Cd3 Se1 Te4 Zn2 in Cm | PBEsol | conventional cell volume (20 atoms): 604.3 Å³ | volume per atom: 30.22 Å³
Al3 Cu2 Ni1 Sc1 Y2 in Amm2 | HSE12s | conventional cell volume (18 atoms): 329.0 Å³
Hf1 Pt2 Se3 Te3 in Cm | rVV10 | conventional cell volume (Z = 2): 469.7 Å³
Mg1 Mo3 in Pm-3n | HISS | conventional cell volume: 123.2 Å³ | number of atoms in the cell: 8
Ba1 Sn3 in P6_3/mmc | PET-OMAD-S (machine-learned potential) | conventional cell volume (8 atoms): 245.1 Å³
C3 Ge3 Pb3 Sn1 in R3m | r2SCAN+rVV10 | conventional cell volume (hexagonal axes, Z = 3): 592.3 Å³
europium(III) tungstate in C2/c | r2SCAN+D3 | conventional cell volume: 937.0 Å³ | number of formula units Z: 4
Br2 Cl2 Hg1 Mg1 in Cm | LDA | conventional cell volume: 292.4 Å³ | number of atoms in the cell: 12
Br2 Cl1 Cs4 F4 I1 in Amm2 | LDA | conventional cell volume: 650.0 Å³ | number of formula units Z: 2 | volume per atom: 27.08 Å³
θ-tantalum(III) nitride | r2SCAN | conventional cell volume: 21.54 Å³ | number of atoms in the cell: 2
Hf1 N3 Ti1 V1 in P3m1 | HSE06 | conventional cell volume (Z = 1): 59.05 Å³
disodium trisulfide in Cmc2_1 | PBE+D3 | conventional cell volume (Z = 4): 418.9 Å³
Ag1 O1 Se1 Y1 in R3m | PBEsol | conventional cell volume (hexagonal axes, 12 atoms): 217.3 Å³
O8 Sb2 Sn1 Sr1 in C2/m | r2SCAN | conventional cell volume: 365.5 Å³ | number of formula units Z: 2
Ba1 Ca3 S4 in Cmmm | r2SCAN+rVV10 | conventional cell volume (16 atoms): 405.0 Å³
Ag1 Cu3 Ir1 in Cm | r2SCAN | conventional cell volume (10 atoms): 133.3 Å³
NaGeN in P63mc | AM05 | conventional cell volume: 84.93 Å³ | number of atoms in the cell: 6
Ge1 Se1 Sn1 Te1 in R3m | MACE-MPA-0 (machine-learned potential) | conventional cell volume (hexagonal axes): 343.5 Å³ | number of formula units Z: 3 | volume per atom: 28.63 Å³
Nb2 O9 Rb3 Ta1 in Cm | PBEsol | conventional cell volume: 398.9 Å³ | number of atoms in the cell: 30 | volume per atom: 13.30 Å³
Nb1 O4 Rh1 in I4_1md | r2SCAN | conventional cell volume (Z = 4): 269.0 Å³
Tm2Ge2O7 in C2/m | r2SCAN | conventional cell volume (Z = 2): 298.8 Å³ | volume per atom: 13.58 Å³
Co2InAg3Cu4 in Amm2 | SevenNet-l3i5 (machine-learned potential) (remark: doubtful: it relaxed to a cell whose proportions differ from the given one's by over 8%) | conventional cell volume (20 atoms): 294.4 Å³
Au1 Ga1 Li1 in F-43m | PBEsol | conventional cell volume: 217.0 Å³ | number of formula units Z: 4 | volume per atom: 18.09 Å³
Au2 Pt1 Zn3 in P4/mmm | r2SCAN+rVV10 | conventional cell volume: 89.52 Å³ | number of atoms in the cell: 6
Ge1 Si3 W2 in Amm2 | PBE | conventional cell volume: 169.2 Å³ | number of formula units Z: 2 | volume per atom: 14.10 Å³
Nb4ZnSnC2 in P-6m2 | PBEsol | conventional cell volume (Z = 1): 119.0 Å³ | volume per atom: 14.87 Å³
C1 Hf1 Sb1 Ta1 in P6_3mc | PBEsol | conventional cell volume: 129.2 Å³ | number of formula units Z: 2 | volume per atom: 16.16 Å³
Ba3Y in Cmmm | PBEsol | conventional cell volume: 380.3 Å³ | number of atoms in the cell: 8
CsPuS2 in R-3m | r2SCAN+rVV10 | conventional cell volume (hexagonal axes, Z = 3): 362.4 Å³ | volume per atom: 30.20 Å³
Heusler Ru2FeSi | LDA | conventional cell volume: 193.9 Å³ | number of formula units Z: 4
Bi1 Hg1 In2 Mg2 in Pm | MACE-MPA-0 (machine-learned potential) | conventional cell volume: 308.2 Å³ | number of atoms in the cell: 12 | volume per atom: 25.68 Å³
Cu4 O1 S1 in P-43m | PBEsol | conventional cell volume: 92.96 Å³ | number of formula units Z: 1